| compound | symmetry | case | functional | remark | ΔE_sub [eV] |
|---|---|---|---|---|---|
| InAl2As3 | Cc | Pb substituting for In, 1 in 8 | DFT (r2SCAN) | doubtful | 1.51 |
| φ-In2Ag | - | As substituting for In, 1 in 16 | DFT-PBEsol | - | 0.29 |
| SrCa2Zn2 | P4/mbm | Mg substituting for Zn, 1 in 12 | BEEF-vdW | doubtful: it includes the strain energy of another functional's geometry | 0.54 |
| Ga5NPAs3 | Imm2 | C substituting for N, 1 in 5 | MACE-MPA-0+D3(BJ) (machine-learned potential) | - | 1.80 |
| Pt7Mg | Fm-3m | Pd substituting for Pt (next to 12 Pt), 1 in 28 | hybrid DFT (HSE06) | - | 0.06 |
| ZnCa2NAs | P4/mmm | Sn substituting for As, 1 in 6 | BEEF-vdW | doubtful: it includes the strain energy of another functional's geometry | 1.40 |
| Cd2MgTe3 | P3m1 | Sb substituting for Te (site 5 of 6), 1 in 18 | DFT-PBEsol | - | 2.12 |
| TaN | P-62m | Ru substituting for Ta (6-fold site), 1 in 18 | PET-OMat-S (machine-learned potential) | - | 3.92 |
| Sc12TiAl3 | P4/mmm | Ta substituting for Sc (site 1 of 5), 1 in 24 | PET-OMAD-S (machine-learned potential) | - | 0.16 |
| ZrIrSn | P-62c | Au substituting for Ir (10-fold site), 1 in 12 | hybrid DFT (HSE06) | doubtful: it includes the strain energy of another functional's geometry | 0.65 |
| Cd3Mg3S5Se | Pm | Ag substituting for Mg (site 3 of 3), 1 in 6 | DFT (LDA) | doubtful: it includes the strain energy of another functional's geometry | 3.74 |
| AgNCO | R-3 | Co substituting for Ag, 1 in 6 | DFT-PBEsol | - | 0.75 |
| Ba2Cu4SnGe3 | C222 | Sb substituting for Ge (4-fold site), 1 in 9 | PET-OMAD-S (machine-learned potential) | - | -0.37 |
| AlK3O3 | C2/m | Cd substituting for Al, 1 in 4 | hybrid DFT (HSE06) | - | 7.37 |
| chalcopyrite InCuSe2 | - | Ca substituting for In, 1 in 8 | hybrid DFT (HSE06) | doubtful: it includes the strain energy of another functional's geometry | -1.08 |
| Al2Ca2O5 | Ima2 | Ag substituting for Ca, 1 in 8 | hybrid DFT (HSE06) | doubtful: it includes the strain energy of another functional's geometry | 7.28 |
| AlCoRuHf | F-43m | Sn substituting for Al, 1 in 8 | DFT (r2SCAN) | - | 1.21 |
| TiSi3O8 | P3 | N substituting for O (site 3 of 4), 1 in 24 | DFT-PBEsol | - | 5.52 |
| Mg2Ba3As4 | C2/m | Rb substituting for Ba (6-fold site), 1 in 12 | GAM | - | 1.15 |
| 2H-MoSe2 | - | Y substituting for Mo, 1 in 8 | MACE-MPA-0+D3(BJ) (machine-learned potential) | - | -0.17 |
| Sc5SiTe5 | P-1 | Se substituting for Te (site 3 of 3), 1 in 15 | DFT (r2SCAN) | - | -0.77 |
| Sr2Zr3O8 | C2/m | Sc substituting for Zr (site 2 of 2), 1 in 6 | DFT (LDA) | doubtful: it includes the strain energy of another functional's geometry | 2.62 |
| WP2 | C2/m | Bi substituting for P (6-fold site), 1 in 24 | optPBE-vdW | doubtful: it includes the strain energy of another functional's geometry | 3.07 |
| hexagonal Sb2Te | P-3m1 | Fe substituting for Sb (site 2 of 3), 1 in 24 | r²SCAN+rVV10 | doubtful | 0.36 |